Simulation summary

At the r2SCAN meta-GGA level, Hf2Ga (space group I4/mcm) shows a volume of the unit cell (12 atoms) of 235.0 Å³ and a volume per atom of 19.58 Å³.
At the DFT (PBEsol) level, Zn$_{2}$Mg$_{2}$SiGeO$_{8}$ (space group Imm2) shows a unit-cell volume of 279.1 Å³ and a number of formula units Z of 2.
According to SevenNet-l3i5 (machine-learned potential), LaSeO (space group Cmce) has a cell volume (24 atoms) of 505.6 Å³.
According to r2SCAN meta-GGA, ScIn5 (space group Cmmm) has a volume of the conventional unit cell of 287.4 Å³, a number of atoms in the cell of 12 and a volume per atom of 23.95 Å³.
According to r2SCAN meta-GGA, RuKS$_{2}$ (space group I$\bar{4}$2d) has a conventional cell volume (16 atoms) of 381.9 Å³.
According to AM05, CaLa2AuAl3Ge2 (space group Amm2) has a unit-cell volume (Z = 2) of 392.3 Å³ and a volume per atom of 21.80 Å³.
At the r2SCAN meta-GGA level, ZrCu$_{2}$TeS$_{2}$ (space group C2/m) shows a unit cell volume (24 atoms) of 507.0 Å³ and a volume per atom of 21.12 Å³.
According to r²SCAN+U, VSnTl$_{2}$F$_{6}$ (space group Pmmn) has a volume of the unit cell (20 atoms) of 364.0 Å³.
According to WC, half-Heusler PdScSb has a unit cell volume of 249.6 Å³, a number of atoms in the cell of 12 and a volume per atom of 20.80 Å³.
At the r2SCAN meta-GGA level, Ge2NbO6 (space group P21/c) shows a cell volume of 364.7 Å³ and a number of formula units Z of 4.
At the r2SCAN meta-GGA level, FeNiNaO$_{3}$ (space group P2$_{1}$/m) shows a volume of the conventional unit cell of 120.2 Å³ and a number of atoms in the cell of 12.
At the rev-vdW-DF2 level, LiScC$_{2}$N$_{4}$ (space group C2/m) shows a unit cell volume (16 atoms) of 180.3 Å³.
At the BLYP level, YB$_{6}$ (yttrium hexaboride) (space group Pm$\bar{3}$m) shows a unit-cell volume (Z = 1) of 70.01 Å³.
According to r2SCAN meta-GGA, RhGdH$_{2}$ (space group P4/mmm) has a unit-cell volume of 47.04 Å³ and a number of formula units Z of 1.
At the r²SCAN+SOC level, NbO (niobium monoxide) (space group R$\bar{3}$m) shows a conventional cell volume (hexagonal axes) of 65.18 Å³, a number of atoms in the cell of 6 and a volume per atom of 10.86 Å³.
At the HSE06+D3 level, chalcopyrite magnesium germanium arsenide shows a volume of the unit cell (16 atoms) of 378.7 Å³.
At the DFT (PBEsol) level, RbGeCl$_{3}$ (rubidium germanium chloride) (space group Amm2) shows a conventional cell volume (Z = 4) of 553.1 Å³.
According to r²SCAN+rVV10, La4SnTeSe2 (space group Imma) has a unit-cell volume of 1004 Å³ and a number of atoms in the cell of 32.
According to PBEsol+D3(BJ), Ba2SrCaTe4 (space group Cmmm) has a unit cell volume of 585.3 Å³ and a number of formula units Z of 2.
At the DFT (PBEsol) level, NbInSr$_{2}$O$_{6}$ (space group P4/mmm) shows a conventional cell volume of 136.3 Å³ and a number of formula units Z of 1.
At the r2SCAN meta-GGA level, Sn6SiC (space group P3m1) shows a volume of the unit cell (8 atoms) of 226.5 Å³ and a volume per atom of 28.31 Å³.
At the N12 level, Al$_{4}$In$_{2}$N$_{3}$As$_{3}$ (space group P3m1) shows a volume of the unit cell (Z = 1) of 207.1 Å³.
According to DFT (PBEsol), PtNi$_{2}$Co$_{21}$ (space group Immm) has a volume of the conventional unit cell (Z = 2) of 510.9 Å³ and a volume per atom of 10.64 Å³.
At the r2SCAN meta-GGA level, La$_{4}$AsPTe$_{2}$ (space group Pmm2) shows a unit cell volume (Z = 1) of 252.1 Å³ and a volume per atom of 31.52 Å³.
At the DFT (PBE) level, Al4InP3Sb2 (space group Cm) shows a unit cell volume of 514.0 Å³ and a number of formula units Z of 2.
At the HSE06 hybrid DFT level, Mn$_{3}$NiAc$_{4}$O$_{12}$ (space group R$\bar{3}$) shows a volume of the unit cell (hexagonal axes) of 735.6 Å³ and a number of formula units Z of 3.
According to HSE06 hybrid DFT, AgF$_{2}$ (silver difluoride) (space group P4$_{1}$2$_{1}$2) has a unit-cell volume (12 atoms) of 179.8 Å³.
According to vdW-DF-cx, TiCo2Al5 (space group I4/mmm) has a unit cell volume (16 atoms) of 217.3 Å³ and a volume per atom of 13.58 Å³.
According to r²SCAN+U, Cr$_{2}$CoO$_{8}$ (space group P$\bar{1}$) has a unit cell volume of 145.3 Å³, a number of atoms in the cell of 11 and a volume per atom of 13.21 Å³.
At the DFT (PBEsol) level, Pd$_{2}$IrCo$_{3}$Y$_{8}$ (space group Pm) shows a volume of the unit cell of 298.1 Å³ and a number of atoms in the cell of 14.
According to DFT (PBE), InAu (space group R$\bar{3}$m) (remark: doubtful: it relaxed to a cell whose proportions differ from the given one's by over 8%) has a unit cell volume (hexagonal axes, Z = 3) of 133.8 Å³.
At the DFT (PBEsol) level, ordered SrIn$_{2.5}$Al$_{0.5}$ (space group P4/mmm) shows a unit cell volume (8 atoms) of 209.0 Å³.